{"formula": "RbBO2", "sg": "R-3c", "xc": "revTPSS", "energy of formation [eV/atom]": -2.26, "experiment": "formation enthalpy = -971 kJ/mol (298 K)"}
{"formula": "TiRh2Al", "sg": "I4/mmm", "xc": "OFR2", "energy of formation [eV/atom]": -1.01}